DFT results

Formula  Space group  Theory  Result
tetragonal SnSiS  P4/nmm  GGA-PBEsol  unit cell volume (Z = 2) 119.6 Å³
triclinic MgBeSi₂AsP₃  P1  PET-OMAD-S (machine-learned potential)  unit cell volume 153.1 Å³; number of atoms in the cell 8; volume per atom 19.14 Å³